Simulation summary

crystal  space group  system  method  remark  result
NaBeB3O6  Pna21  electrons  r²SCAN with spin–orbit coupling  -  highest power factor over relaxation time (300 K) 3.3 ×10¹⁰ W/(m K² s); highest power factor over relaxation time (600 K) 9.2 ×10¹⁰ W/(m K² s); highest power factor over relaxation time (900 K) 16 ×10¹⁰ W/(m K² s)
Pt3Bi4Te2  P31m  -  r²SCAN+rVV10  -  permittivity at 633 nm (ε1) -3.6; permittivity at 633 nm (ε2) 18
WFe5Pt6  Cmmm  -  r2SCAN meta-GGA  -  sizes of spin moments (with spin-orbit coupling, W) 0.58 μB; sizes of spin moments (with spin-orbit coupling, Pt) 0.25 μB; net spin moment (with spin-orbit coupling) 16.11 μB per formula unit
SrLaGa4  I-4m2  -  r2SCAN meta-GGA  -  density 5.734 g/cm³; mean distance to the nearest neighbour 2.793 Å; lattice constant a 4.392 Å; lattice constant c 15.17 Å; mean distance from the Ga site to its 3 nearest neighbours 2.532 Å
GaGeSb2  R-3m  -  r2SCAN meta-GGA  -  lowest optical phonon at the zone centre (negative if imaginary) 82.47 cm⁻¹
Ba3Sr2CaTe6  C2/m  -  r²SCAN+rVV10  -  nearest neighbours (Ca–Te) 3.27 Å; nearest neighbours (Sr–Te) 3.33 Å; nearest neighbours (Ba–Te) 3.45 Å
Ruddlesden–Popper NaSmTiO4  P4/nmm  -  r2SCAN meta-GGA  -  quadrupole coupling size (Ti) 13.9 MHz; highest NQR line (Ti) 2.98 MHz
Mn2Fe5  P-1  -  r2SCAN meta-GGA  -  shear modulus 60 GPa; Young's modulus 154 GPa
Rn  P63/mmc  -  r²SCAN+D3(BJ)  -  mean electron effective mass 0.32 electron masses
CeCo3B2  P6/mmm  -  r2SCAN meta-GGA  -  colour CIELAB (L*) 80; colour CIELAB (a*) -1; colour CIELAB (b*) 1; colour CIELAB (C*) 1
Fr2SnAt2Cl2  I4/mmm  -  r²SCAN+rVV10  -  field gradient Vzz (Fr) 3.34 ×10²¹ V/m²; field gradient's asymmetry (Fr) 0.00; field gradient Vzz (Sn) -10.5 ×10²¹ V/m²; field gradient's asymmetry (Sn) 0.00; field gradient Vzz (At) 46.1 ×10²¹ V/m²; field gradient's asymmetry (At) 0.00
Li2ZrF6  C2/c  hole carriers  r²SCAN with spin–orbit coupling  The holes are so heavy that they may hop rather than move in bands, which the calculation assumes  Seebeck coefficient at 600 K (doping 1e+18 per cm³) 828 μV/K; Seebeck coefficient at 600 K (doping 1e+19 per cm³) 629 μV/K; Seebeck coefficient at 600 K (doping 1e+20 per cm³) 431 μV/K; Seebeck coefficient at 600 K (doping 1e+21 per cm³) 235 μV/K
Zr3Mg  Pmmm  -  DFT (PBEsol)  -  bulk modulus 77 GPa
Mg4Au3Bi  R-3m  -  r2SCAN meta-GGA  -  shear modulus 19.6 GPa; Young's modulus 53.4 GPa; Poisson ratio 0.36; density 9.26 g/cm³; hydrostatic bulk modulus 62.1 GPa; universal anisotropy index 2.9
Ag2GaBSe4  I-4  absolute temperature 300 K  r2SCAN meta-GGA  -  frequency below which heat is carried (50%) 36 cm-1; frequency below which heat is carried (90%) 126 cm-1
Rb3Pa2PuO9  P-3m1  -  r2SCAN meta-GGA  -  cohesive energy 6.07 eV/atom; density 7.44 g/cm³; formation energy with spin-orbit coupling -3.190 eV/atom
Y4Bi2Sb  I-42d  -  r²SCAN+rVV10  -  mean Bader basin volume (Y) 18.7 Å³; mean Bader basin volume (Bi) 42.6 Å³; mean Bader basin volume (Sb) 41.5 Å³
C13H11Cl2N  P-1  -  r²SCAN+rVV10 shifted to the HSE06 gap  -  refractive index at 589 nm (at 38° from b) 1.58; refractive index at 589 nm (at 43° from a) 1.98; refractive index at 589 nm (at 53° from b) 2.19
LiMnCl3  R-3  -  r²SCAN+U shifted to the HSE06 gap  -  refractive index at 589 nm (across c) 1.80; refractive index at 589 nm (along c) 1.79
LaMnIrSi2  I-4m2  -  r2SCAN meta-GGA  -  quadrupole coupling size (Mn) 7.49 MHz; highest NQR line (Mn) 2.01 MHz; field gradient Vzz (Si) 2.37 ×10²¹ V/m²; field gradient's asymmetry (Si) 0.73
AgZnInTe3  Cm  hole carriers  HSE06 with spin–orbit coupling  -  Seebeck coefficient at 900 K (doping 1e+18 per cm³) 577 μV/K; Seebeck coefficient at 900 K (doping 1e+19 per cm³) 406 μV/K; Seebeck coefficient at 900 K (doping 1e+20 per cm³) 224 μV/K; Seebeck coefficient at 900 K (doping 1e+21 per cm³) 77 μV/K
HfPd2Zn3  P6/mmm  -  r2SCAN meta-GGA  -  nearest neighbours (Zn–Zn) 2.51 Å; nearest neighbours (Pd–Zn) 2.60 Å; nearest neighbours (Hf–Pd) 2.89 Å
RaSr3F8  Pm-3m  -  r2SCAN meta-GGA  -  energy above hull 29 meV/atom; cohesive energy 5.33 eV/atom; density 5.06 g/cm³; formation energy with spin-orbit coupling -4.168 eV/atom
LaMg2  P6/mmm  -  r2SCAN meta-GGA  -  absorption of a small sphere in water (400 to 700 nm) 19 μm²/μm³; absorption of a small sphere in water (700 to 1350 nm) 4.6 μm²/μm³